GLLB-SC predicts that YTaO4 (P-4m2) (at 7.5 GPa) has a CBM effective mass of 1.04 mₑ. MS0 predicts that NaInAs (C2/m) has a CBM effective mass of 0.11 mₑ.